| Compound | Space group | Theory | Remark | Result |
|---|---|---|---|---|
| ZrPdS4 | P2/m | r2SCAN+rVV10 | - | unit cell volume 123.4 Å³; number of atoms in the cell 6; volume per atom 20.57 Å³ |
| Ca2In4SO7 | R3m, No. 160 | r2SCAN-L | - | unit cell volume (hexagonal axes, Z = 3) 638.9 Å³ |
| SrCuSi | P63/mmc, No. 194 | PET-MAD-S 1.6 (machine-learned potential) | - | unit cell volume (Z = 2) 136.0 Å³ |
| ScAlN2 | P-6m2, No. 187 | DFT (PBEsol) | - | unit cell volume (4 atoms) 46.54 Å³; volume per atom 11.64 Å³ |
| AlBN2 | P-6m2, No. 187 | PBE+D3 | - | unit cell volume (4 atoms) 50.43 Å³ |
| HfSbTe | C2/m | HSE06 hybrid DFT | - | unit cell volume (Z = 4) 297.2 Å³ |
| ZrPtGe | F-43m, No. 216 | PET-OMat-S (machine-learned potential) | - | unit cell volume 238.9 Å³; number of formula units Z 4; volume per atom 19.90 Å³ |
| CsRuClO6 | P-1, No. 2 | r2SCAN meta-GGA | - | unit cell volume (36 atoms) 719.6 Å³ |
| BaVO2(SeO3)F | Pbca, No. 61 | r2SCAN meta-GGA | - | unit cell volume (Z = 8) 1117 Å³ |
| Cd3Mg3Se2Te4 | Cm | DFT (PBEsol) | - | unit cell volume (24 atoms) 753.7 Å³ |
| ScPb2TaO6 | Pmm2, No. 25 | DFT (PBEsol) | - | unit cell volume 135.7 Å³; number of atoms in the cell 10 |
| HfTiNb2O6N2 | P-1, No. 2 | r2SCAN meta-GGA | - | unit cell volume 258.7 Å³; number of formula units Z 2 |
| GaBi | I4/m, No. 87 | r2SCAN meta-GGA | - | unit cell volume 418.1 Å³; number of atoms in the cell 16 |
| KLiS2 | P3m1 | DFT (PBEsol) | - | unit cell volume (8 atoms) 188.3 Å³; volume per atom 23.53 Å³ |
| AlB4N5 | R3m | GFN1-xTB (tight binding) | - | unit cell volume (hexagonal axes, Z = 3) 208.0 Å³ |
| wurtzite GaSb | P63mc, No. 186 | MACE-MPA-0 (machine-learned potential) | - | unit cell volume 118.9 Å³; number of atoms in the cell 4 |
| Li4AgF5 | I4/mmm | PET-MAD-S 1.6 (machine-learned potential) | - | unit cell volume 212.1 Å³; number of formula units Z 2; volume per atom 10.60 Å³ |
| Co8Al3B | P422, No. 89 | DFT (PBEsol) | - | unit cell volume 131.4 Å³; number of atoms in the cell 12 |
| ZnRh3 | I4/mmm, No. 139 | HISS | - | unit cell volume (8 atoms) 106.9 Å³ |
| Na2CdGeS4 | I-4, No. 82 | HSEsol | - | unit cell volume 389.8 Å³; number of atoms in the cell 16 |
| Co2CdGe2 | C2/m | DFT (PBEsol) | - | unit cell volume 146.5 Å³; number of formula units Z 2 |
| Ga3AlN3P | P3m1, No. 156 | DFT (PBE) | - | unit cell volume (8 atoms) 108.1 Å³ |
| Ca2MnTeO6 | Fm-3m | DFT (PBEsol) | not the ground state | unit cell volume (40 atoms) 493.7 Å³ |
| TiAs2O5 | Pbcn, No. 60 | HSE06 hybrid DFT | - | unit cell volume 416.6 Å³; number of atoms in the cell 32; volume per atom 13.02 Å³ |
| Ni6Ga4AlSi | I4/mmm, No. 139 | r2SCAN meta-GGA | - | unit cell volume 280.1 Å³; number of formula units Z 2 |
| Cs2ThB6O12 | R-3 | r2SCAN+rVV10 | - | unit cell volume (hexagonal axes, 63 atoms) 902.8 Å³; volume per atom 14.33 Å³ |
| tetragonal SrHfO3 | - | r2SCAN+rVV10 | - | unit cell volume 271.2 Å³; number of formula units Z 4 |
| In3NAsSb | P3m1, No. 156 | DFT (PBEsol) | - | unit cell volume (Z = 1) 152.4 Å³; volume per atom 25.40 Å³ |
| KYMo3O8 | R-3m | r2SCAN+rVV10 | - | unit cell volume (hexagonal axes, 78 atoms) 1034 Å³; volume per atom 13.25 Å³ |
| Hf2STe3 | C2/m, No. 12 | rVV10 | - | unit cell volume 734.9 Å³; number of formula units Z 4 |
| Mg4Rh3Ag | R-3m, No. 166 | r2SCAN+rVV10 | - | unit cell volume (hexagonal axes, 24 atoms) 363.6 Å³ |
| Cd5Al2Te8 | I-4m2, No. 119 | r2SCAN+rVV10 | - | unit cell volume (30 atoms) 999.9 Å³ |